First-principles data

At the PBEsol level, AlInZn (P4/nmm) (remark: doubtful) shows an electronic density of states near the Fermi level (within about 0.4 eV) of 0.328 states/eV per atom.

According to LDA, Ta3ReS8 (P-6m2) (+1.5% biaxial strain in the (0001) plane) has an electronic density of states near the Fermi level (within about 0.4 eV) of 0.612 states/eV per atom.

According to r2SCAN, a Cd atom occupying an Ag lattice site in Zn$_3$AgBa$_2$ (Fmmm) (on 1 of 4 sublattice sites) has an electronic density of states near the Fermi level (within about 0.4 eV) of 0.710 states/eV per atom.

At the HSE06 level, a neutral Si vacancy defect in Ni$_4$GeSi (P4mm) (24-atom supercell) shows an electronic density of states near the Fermi level (within about 0.4 eV) of 0.324 states/eV per atom.

At the PBEsol level, a Zr atom occupying an In lattice site in D019 InTi$_3$ (doped with 16.7% zirconium) shows an electronic density of states near the Fermi level (within about 0.4 eV) of 1.241 states/eV per atom.

According to r2SCAN-L, MgCu9In2 (C2/m) has an electronic density of states near the Fermi level (within about 0.4 eV) of 0.374 states/eV per atom.

At the vdW-DF level, a Si atom occupying an As lattice site in Pt$_5$MgAs (P4/mmm) (on 1 of 4 sublattice sites) shows an electronic density of states near the Fermi level (within about 0.4 eV) of 0.484 states/eV per atom.

At the mBEEF level, Cu$_2$PtAg (P2/m) (1/1 superlattice) shows an electronic density of states near the Fermi level (within about 0.4 eV) of 0.359 states/eV per atom.

At the HSE06 level, Ti3TaC3 (Cmcm) (+0.8% biaxial strain in the (010) plane) shows an electronic density of states near the Fermi level (within about 0.4 eV) of 0.285 states/eV per atom, a strain energy E$_s$ of 2.397 meV atom⁻¹ and a mean biaxial stress (tension positive) of 4.024 GPa.

According to rVV10, Pt$_5$S$_3$Se$_5$Te$_2$ (P3m1) (P = 8 GPa) has an electronic density of states near the Fermi level (within about 0.4 eV) of 0.300 states/eV per atom.

According to PBEsol, a neutral Pd vacancy defect in PdRhYCa (F$\bar{4}$3m) (32-atom supercell) has an electronic density of states near the Fermi level (within about 0.4 eV) of 0.463 states/eV per atom.

According to HSE12s, an I atom occupying a S lattice site (site 4 of 4) in Pt$_3$TaS$_4$Se$_4$ (P3m1) (on 1 of 12 sublattice sites) has an electronic density of states near the Fermi level (within about 0.4 eV) of 0.150 states/eV per atom.